First-principles data

With r²SCAN, we obtain for monoclinic Co2Ni2In2BiSb (Pm) a cell volume V (Z = 1) of 139.3 Å³ and a volume per atom of 17.41 Å³.
Calculations on Cs2AcLaSe4 (P2/m) with PET-MAD-S 1.6 (machine-learned potential) yield a cell volume V (8 atoms) of 296.4 Å³.